{"formula": "tetragonal La2Ni2O5", "sg": "P42/m", "xc": "r²SCAN+U", "lattice vibrational entropy at 50 K [J/(mol K)]": 11.7, "lattice vibrational entropy at 100 K [J/(mol K)]": 44.1, "lattice vibrational entropy at 200 K [J/(mol K)]": 118.8, "lattice vibrational entropy at 298 K [J/(mol K)]": 183.6, "lattice vibrational entropy at 600 K [J/(mol K)]": 321.3, "lattice vibrational entropy at 1000 K [J/(mol K)]": 432.0}
{"formula": "monoclinic Pt3CuGa", "sg": "C2/c", "xc": "r²SCAN", "energy above hull (E_hull) [meV/atom]": 49, "atomization energy per atom [eV/atom]": 5.15, "N(E_F) [per eV per atom]": 0.42, "unrenormalized Sommerfeld coefficient γ_0 [mJ/(mol K²)]": 4.90, "mass density [g cm⁻³]": 16.7, "SOC-corrected formation energy [eV/atom]": -0.365}
{"formula": "cubic YNi4Cd", "sg": "F-43m", "xc": "PBEsol+DMFT", "γ [mJ/(mol K²)]": 15.318}
{"formula": "tetragonal MgAg5Zn2", "sg": "I4/mmm", "xc": "r²SCAN", "energy above hull (E_hull) [meV/atom]": 41, "atomization energy per atom [eV/atom]": 2.42, "N(E_F) [per eV per atom]": 0.28, "unrenormalized Sommerfeld coefficient γ_0 [mJ/(mol K²)]": 5.36, "mass density [g cm⁻³]": 8.71}
{"formula": "cubic Ru2WAl", "sg": "Fm-3m", "xc": "r²SCAN", "energy above hull (E_hull) [meV/atom]": 99, "atomization energy per atom [eV/atom]": 6.40, "N(E_F) [per eV per atom]": 0.85, "unrenormalized Sommerfeld coefficient γ_0 [mJ/(mol K²)]": 8.04, "mass density [g cm⁻³]": 12.13, "SOC-corrected formation energy [eV/atom]": -0.355}
{"formula": "rhombohedral FeSi", "sg": "R-3m", "xc": "PET-OMAD-S (machine-learned potential)", "mean linear thermal expansivity at room temperature [ppm/°C]": 10.02, "mean Gruneisen parameter ⟨γ⟩ (300 K)": 2.097, "molar heat capacity at constant pressure and 300 K [J/(mol K)]": 43.06, "entropy at 298.15 K [J/(mol K)]": 39.90, "measured": "FeSi (P213): linear thermal expansion coefficient = 13 10⁻⁶/K (298 K), heat capacity = 11.6 cal/(mol K) (293 K), standard entropy = 11 cal/(mol K) (298 K)"}
{"formula": "CoTi2S4", "sg": "Fd-3m", "xc": "r²SCAN", "energy above hull (E_hull) [meV/atom]": 30, "atomization energy per atom [eV/atom]": 5.01, "N(E_F) [per eV per atom]": 0.42, "unrenormalized Sommerfeld coefficient γ_0 [mJ/(mol K²)]": 6.93, "mass density [g cm⁻³]": 3.72}
{"formula": "BaAgAl2Sn", "sg": "I4mm", "xc": "r²SCAN", "energy above hull (E_hull) [meV/atom]": 6, "atomization energy per atom [eV/atom]": 3.45, "N(E_F) [per eV per atom]": 0.29, "unrenormalized Sommerfeld coefficient γ_0 [mJ/(mol K²)]": 3.45, "mass density [g cm⁻³]": 5.55, "SOC-corrected formation energy [eV/atom]": -0.380}
{"formula": "V6CrGe", "sg": "Amm2", "xc": "r²SCAN", "energy above hull (E_hull) [meV/atom]": 66, "atomization energy per atom [eV/atom]": 4.56, "N(E_F) [per eV per atom]": 1.01, "unrenormalized Sommerfeld coefficient γ_0 [mJ/(mol K²)]": 18.96, "mass density [g cm⁻³]": 6.87}
{"formula": "Fe2CoPt", "sg": "P4/mmm", "xc": "r²SCAN", "energy above hull (E_hull) [meV/atom]": 62, "atomization energy per atom [eV/atom]": 5.15, "N(E_F) [per eV per atom]": 0.46, "unrenormalized Sommerfeld coefficient γ_0 [mJ/(mol K²)]": 4.32, "mass density [g cm⁻³]": 11.96, "SOC-corrected formation energy [eV/atom]": -0.210}
{"formula": "monoclinic AuGeSiP3", "sg": "Cm", "xc": "r²SCAN", "energy above hull (E_hull) [meV/atom]": 61, "atomization energy per atom [eV/atom]": 3.80, "N(E_F) [per eV per atom]": 0.10, "unrenormalized Sommerfeld coefficient γ_0 [mJ/(mol K²)]": 1.44, "mass density [g cm⁻³]": 5.45, "SOC-corrected formation energy [eV/atom]": -0.117}
{"formula": "rhombohedral AgAsO3", "sg": "R-3", "xc": "first-order quasi-harmonic phonons in HSE06 (with r²SCAN's k-mesh correction)", "orientationally averaged CLTE at room temperature calculated with HSE06 [ppm/°C]": 10.1, "linear expansion coefficient α averaged over 300–1000 K with the HSE06 hybrid functional [ppm/°C]": 11.4, "mode-averaged Gruneisen parameter ⟨γ⟩ from HSE06 at room temperature": 1.22, "(∂P/∂T)_V at room temperature (HSE06) [MPa/K]": 3.06, "HSE06-calculated bulk modulus in the Reuss approximation at room temperature [GPa]": 94.9, "C_p(300 K) from HSE06 [J/(mol K)]": 92.5}
{"formula": "Sr2Pd2Ga3", "sg": "C2/m", "xc": "r²SCAN", "energy above hull (E_hull) [meV/atom]": 77, "atomization energy per atom [eV/atom]": 3.54, "N(E_F) [per eV per atom]": 0.40, "unrenormalized Sommerfeld coefficient γ_0 [mJ/(mol K²)]": 6.58, "mass density [g cm⁻³]": 5.96}
{"formula": "cubic LiCo3C", "sg": "Pm-3m", "xc": "PBEsol+DMFT", "γ [mJ/(mol K²)]": 60.70}
{"formula": "tetragonal NbVMo", "sg": "I4mm", "xc": "r²SCAN", "energy above hull (E_hull) [meV/atom]": 51, "atomization energy per atom [eV/atom]": 5.64, "N(E_F) [per eV per atom]": 1.00, "unrenormalized Sommerfeld coefficient γ_0 [mJ/(mol K²)]": 7.08, "mass density [g cm⁻³]": 8.53}
{"formula": "Ag3In with Sn on 2 of 5 In sites", "xc": "r²SCAN", "volume change vs. the unreacted elements [%]": -5.66, "formation energy (E_form) [eV/atom]": -0.0176, "energy relative to competing phases [eV/atom]": 0.016}
{"formula": "monoclinic Ba4Sr3Mg2", "sg": "C2/m", "xc": "r²SCAN", "energy above hull (E_hull) [meV/atom]": 66, "atomization energy per atom [eV/atom]": 1.87, "N(E_F) [per eV per atom]": 1.11, "unrenormalized Sommerfeld coefficient γ_0 [mJ/(mol K²)]": 23.58, "mass density [g cm⁻³]": 3.08}
{"formula": "tetragonal ordered Ge0.25Si0.75", "sg": "P-4m2", "xc": "r²SCAN", "isochoric heat capacity C_V at T = 50 K [J/(mol K)]": 3.2, "isochoric heat capacity C_V at T = 100 K [J/(mol K)]": 8.8, "isochoric heat capacity C_V at T = 200 K [J/(mol K)]": 16.8, "isochoric heat capacity C_V at T = 298 K [J/(mol K)]": 20.5, "isochoric heat capacity C_V at T = 600 K [J/(mol K)]": 23.7, "isochoric heat capacity C_V at T = 1000 K [J/(mol K)]": 24.5}
{"formula": "tetragonal Cr4Fe", "sg": "I4/m", "xc": "PBEsol+DMFT", "γ [mJ/(mol K²)]": 31.425}
{"formula": "monoclinic ordered Ta2.5Nb2.5Ir", "sg": "C2/m", "xc": "r²SCAN", "energy above hull (E_hull) [meV/atom]": 79, "atomization energy per atom [eV/atom]": 7.46, "N(E_F) [per eV per atom]": 0.50, "unrenormalized Sommerfeld coefficient γ_0 [mJ/(mol K²)]": 7.08, "mass density [g cm⁻³]": 14.07, "SOC-corrected formation energy [eV/atom]": -0.287}
{"formula": "GdZnAlGe2", "sg": "P3m1", "xc": "r²SCAN", "energy above hull (E_hull) [meV/atom]": 0.0, "atomization energy per atom [eV/atom]": 3.87, "N(E_F) [per eV per atom]": 0.12, "unrenormalized Sommerfeld coefficient γ_0 [mJ/(mol K²)]": 1.45, "mass density [g cm⁻³]": 6.33}
{"formula": "SmFeGe", "sg": "P4/nmm", "xc": "PBEsol+DMFT", "γ [mJ/(mol K²)]": 9.924}
{"formula": "tetragonal TiCu2Al", "sg": "P4/mmm", "xc": "PBEsol+DMFT", "γ [mJ/(mol K²)]": 11.444}
{"formula": "tetragonal La2Ir4Sn3Ge", "sg": "P-4m2", "xc": "r²SCAN", "energy above hull (E_hull) [meV/atom]": 50, "atomization energy per atom [eV/atom]": 5.69, "N(E_F) [per eV per atom]": 0.54, "unrenormalized Sommerfeld coefficient γ_0 [mJ/(mol K²)]": 12.7, "mass density [g cm⁻³]": 11.54, "SOC-corrected formation energy [eV/atom]": -0.675}